Calculated properties

GGA-PBEsol run on Al1 Ge1 Li1 (F-43m, cubic) finished: longitudinal acoustic velocity (polycrystalline average) = 6.173 km s⁻¹, speed of sound (shear waves, polycrystal) = 3.885 km s⁻¹, Debye characteristic temperature from elastic data = 489.7 K
GGA-PBEsol run on Au1 Pd4 Sc1 (F-43m, cubic), using the ErAuPd4 cell parameters finished: longitudinal acoustic velocity (polycrystalline average) = 4.400 km s⁻¹, speed of sound (shear waves, polycrystal) = 2.280 km s⁻¹, Debye characteristic temperature from elastic data = 296.2 K
GGA-PBEsol run on Cr1 Ni8 V1 (P4/m, tetragonal) finished: longitudinal acoustic velocity (polycrystalline average) = 6.591 km s⁻¹, speed of sound (shear waves, polycrystal) = 3.484 km s⁻¹, Debye characteristic temperature from elastic data = 528.7 K
GGA-PBEsol run on manganese dihydride (Fm-3m, cubic) finished: longitudinal acoustic velocity (polycrystalline average) = 6.235 km s⁻¹, speed of sound (shear waves, polycrystal) = 3.184 km s⁻¹, Debye characteristic temperature from elastic data = 593.9 K
r2SCAN meta-GGA run on S2 Se1 Sr5 Te2 (C2/m, monoclinic) finished: longitudinal acoustic velocity (polycrystalline average) = 4.272 km s⁻¹, speed of sound (shear waves, polycrystal) = 2.531 km s⁻¹, Debye characteristic temperature from elastic data = 262.5 K
PET-OMat-S (machine-learned potential) run on Au1 Pb1 Sb1 (F-43m, cubic) finished: longitudinal acoustic velocity (polycrystalline average) = 2.502 km s⁻¹, speed of sound (shear waves, polycrystal) = 0.828 km s⁻¹, Debye characteristic temperature from elastic data = 92.28 K
PET-OMat-S (machine-learned potential) run on Cu4 Mg1 Zr1 (F-43m, cubic) finished: longitudinal acoustic velocity (polycrystalline average) = 4.954 km s⁻¹, speed of sound (shear waves, polycrystal) = 2.636 km s⁻¹, Debye characteristic temperature from elastic data = 358.9 K
GGA-PBEsol run on KNaCdSn (F-43m) (remark: doubtful: two programs disagree under PBEsol) finished: longitudinal acoustic velocity (polycrystalline average) = 3.143 km s⁻¹, speed of sound (shear waves, polycrystal) = 1.779 km s⁻¹, Debye characteristic temperature from elastic data = 198.7 K
HSE06 hybrid DFT run on Co1 Ge1 Rh2 Y2 (C2/m, monoclinic) finished: longitudinal acoustic velocity (polycrystalline average) = 4.968 km s⁻¹, speed of sound (shear waves, polycrystal) = 2.453 km s⁻¹, Debye characteristic temperature from elastic data = 319.6 K
GGA-PBEsol run on Hf1 Ni5 Ru1 Zn1 (Amm2, orthorhombic) finished: longitudinal acoustic velocity (polycrystalline average) = 5.106 km s⁻¹, speed of sound (shear waves, polycrystal) = 2.323 km s⁻¹, Debye characteristic temperature from elastic data = 338.4 K
SevenNet-l3i5 (machine-learned potential) run on Al4 In1 P1 Sb4 (Cm, monoclinic) finished: longitudinal acoustic velocity (polycrystalline average) = 4.234 km s⁻¹, speed of sound (shear waves, polycrystal) = 2.181 km s⁻¹, Debye characteristic temperature from elastic data = 236.2 K
SevenNet-0 (machine-learned potential) run on As1 Bi3 Ga4 (P-43m, cubic) finished: longitudinal acoustic velocity (polycrystalline average) = 2.892 km s⁻¹, speed of sound (shear waves, polycrystal) = 1.391 km s⁻¹, Debye characteristic temperature from elastic data = 148.6 K
GGA-PBEsol run on Mn4Bi3 (C2/m) finished: longitudinal acoustic velocity (polycrystalline average) = 3.252 km s⁻¹, speed of sound (shear waves, polycrystal) = 1.923 km s⁻¹, Debye characteristic temperature from elastic data = 235.1 K
PET-MAD-S 1.6 (machine-learned potential) run on Cs2 I6 Th1 (Fm-3m, cubic) finished: longitudinal acoustic velocity (polycrystalline average) = 1.958 km s⁻¹, speed of sound (shear waves, polycrystal) = 1.176 km s⁻¹, Debye characteristic temperature from elastic data = 105.3 K
PET-OMAD-S (machine-learned potential) run on InNiBi (F-43m) finished: longitudinal acoustic velocity (polycrystalline average) = 3.503 km s⁻¹, speed of sound (shear waves, polycrystal) = 1.752 km s⁻¹, Debye characteristic temperature from elastic data = 211.2 K
GGA-PBEsol run on S5 Se1 Y4 (Cm, monoclinic) finished: longitudinal acoustic velocity (polycrystalline average) = 4.894 km s⁻¹, speed of sound (shear waves, polycrystal) = 2.877 km s⁻¹, Debye characteristic temperature from elastic data = 322.9 K
HSE06 hybrid DFT run on Cd2 Mg2 O5 Zn1 (Imm2, orthorhombic) finished: longitudinal acoustic velocity (polycrystalline average) = 5.699 km s⁻¹, speed of sound (shear waves, polycrystal) = 2.658 km s⁻¹, Debye characteristic temperature from elastic data = 374.6 K
r2SCAN meta-GGA run on Ca2Co4B4ON (Cmmm) finished: longitudinal acoustic velocity (polycrystalline average) = 7.895 km s⁻¹, speed of sound (shear waves, polycrystal) = 4.338 km s⁻¹, Debye characteristic temperature from elastic data = 663.1 K
PET-MAD-S 1.6 (machine-learned potential) run on CdY (Pm-3m) finished: longitudinal acoustic velocity (polycrystalline average) = 4.086 km s⁻¹, speed of sound (shear waves, polycrystal) = 2.212 km s⁻¹, Debye characteristic temperature from elastic data = 247.8 K
GGA-PBEsol run on Mg1 Ni1 Pt2 (Cmmm, orthorhombic) finished: longitudinal acoustic velocity (polycrystalline average) = 4.579 km s⁻¹, speed of sound (shear waves, polycrystal) = 2.395 km s⁻¹, Debye characteristic temperature from elastic data = 332.2 K, near-E_F spin polarization = -10.62 %
SevenNet-l3i5 (machine-learned potential) run on Ba3 Ge1 O5 (P-43m, cubic) finished: longitudinal acoustic velocity (polycrystalline average) = 4.440 km s⁻¹, speed of sound (shear waves, polycrystal) = 2.136 km s⁻¹, Debye characteristic temperature from elastic data = 263.4 K
PET-MAD-S 1.6 (machine-learned potential) run on Al4 As1 In2 P3 Sb2 (C2, monoclinic) finished: longitudinal acoustic velocity (polycrystalline average) = 5.051 km s⁻¹, speed of sound (shear waves, polycrystal) = 2.769 km s⁻¹, Debye characteristic temperature from elastic data = 313.2 K
GGA-PBEsol run on Cu1 Pt2 Zn1 (Fm-3m, cubic) finished: longitudinal acoustic velocity (polycrystalline average) = 4.366 km s⁻¹, speed of sound (shear waves, polycrystal) = 2.019 km s⁻¹, Debye characteristic temperature from elastic data = 284.2 K
MACE-MPA-0 (machine-learned potential) run on Mn1 Mo1 Ta2 (Fm-3m, cubic) finished: longitudinal acoustic velocity (polycrystalline average) = 5.436 km s⁻¹, speed of sound (shear waves, polycrystal) = 2.712 km s⁻¹, Debye characteristic temperature from elastic data = 361.6 K
SevenNet-0 (machine-learned potential) run on Co1 Sn1 (Pm-3m, cubic) finished: longitudinal acoustic velocity (polycrystalline average) = 3.893 km s⁻¹, speed of sound (shear waves, polycrystal) = 0.907 km s⁻¹, Debye characteristic temperature from elastic data = 123.8 K